| crystal | symmetry | functional | result |
|---|---|---|---|
| KBiS2 | P-3m1 | PET-MAD-S 1.6+D3(BJ) (machine-learned potential) | unit cell volume (4 atoms) 108.1 Å³ |
| ZrAg5O3 | P31m | r²SCAN | cell volume (9 atoms) 138.1 Å³ |
| InAl3N2P2 | P3m1 | r2SCAN+SOC | unit cell volume 132.2 Å³; number of formula units Z 1 |
| VW3Se5Te3 | P3m1 | r2SCAN+rVV10 | conventional cell volume 271.1 Å³; number of atoms in the cell 12 |
| Bi2As | C2/m | r2SCAN+rVV10 | unit cell volume (12 atoms) 370.1 Å³ |
| Y2O3 (yttrium(III) oxide) | Pbcn | GGA-PBE | cell volume 285.9 Å³; number of atoms in the cell 20 |
| AlZrF7 | P21/c | r²SCAN | unit-cell volume 417.2 Å³; number of formula units Z 4 |
| Hf2V3Rh | R-3m | r²SCAN | unit cell volume (hexagonal axes) 290.0 Å³; number of atoms in the cell 18 |
| CsPt2ScTe6 | P-31m | r2SCAN+rVV10 | cell volume (Z = 1) 368.8 Å³ |
| YSc2Pd4Al | R-3m | r²SCAN | volume of the conventional unit cell (hexagonal axes, Z = 3) 434.2 Å³ |
| beta′-NbRu | - | r²SCAN | unit cell volume 31.55 Å³; number of atoms in the cell 2 |
| In5GaSbAs5 | Cm | r²SCAN | conventional cell volume 685.1 Å³; number of formula units Z 2 |
| Rh3CoNi2 | R32 | GGA-PBEsol | unit cell volume (hexagonal axes) 220.9 Å³; number of formula units Z 3 |
| V3W5 | Im-3m | rMS-RPBEl | conventional cell volume 237.3 Å³; number of formula units Z 2 |
| Ag2S3 | R-3m | r2SCAN+D3(BJ)-ATM+SOC | cell volume (hexagonal axes) 264.4 Å³; number of formula units Z 3 |
| TaNbFe | Imma | GGA-PBEsol | cell volume 182.8 Å³; number of formula units Z 4 |
| HfTaF6 | Fm-3m | SevenNet-l3i5 (machine-learned potential) | cell volume V (Z = 4) 582.5 Å³ |
| PdV2Se6 | C2/m | r2SCAN+rVV10 | unit cell volume 365.0 Å³; number of formula units Z 2 |
| Cu2O (dicopper oxide) | Pn-3m | r²SCAN | volume of the unit cell (Z = 2) 77.27 Å³ |
| MgAl2GeN4 | I-42m | SevenNet-0 (machine-learned potential) | volume of the unit cell (Z = 2) 181.0 Å³; volume per atom 11.31 Å³ |
| LuScO3 | P3m1 | GGA-PBEsol | unit-cell volume 58.77 Å³; number of formula units Z 1 |
| RbAuTeSe2 | C2/c | PBEsol+D3(BJ) | unit cell volume 557.4 Å³; number of atoms in the cell 20 |
| BaCa(CO3)2 (barium calcium carbonate) | P21/m | r²SCAN | unit cell volume 266.8 Å³; number of atoms in the cell 20 |
| TiGeSi | F222 | GGA-PBE | unit cell volume (Z = 8) 363.5 Å³ |
| AgSe2O5 | C2/c | r2SCAN+D3(BJ) | volume of the conventional unit cell (Z = 4) 478.8 Å³ |
| Mg2BeN2 | I4/mmm | r2SCAN+rVV10 | cell volume (10 atoms) 140.3 Å³ |
| Mo5Si2 | Pmmm | r²SCAN | cell volume 812.6 Å³; number of atoms in the cell 56; volume per atom 14.51 Å³ |
| U2RuSi3 | P6/mmm | r²SCAN | unit cell volume 228.5 Å³; number of atoms in the cell 12 |
| orthopyroxene manganese metagermanate | - | vdW-DF2 | unit-cell volume 1058 Å³; number of atoms in the cell 80 |
| Hg2CdSe2 | R-3m | GGA-PBEsol | conventional cell volume (hexagonal axes) 378.6 Å³; number of atoms in the cell 15; volume per atom 25.24 Å³ |
| Mg5Ga6 | P63/mcm | r²SCAN | unit cell volume (Z = 2) 425.0 Å³ |
| Cs2Al2Se3S | Pm | GGA-PBEsol | unit cell volume (8 atoms) 289.2 Å³; volume per atom 36.15 Å³ |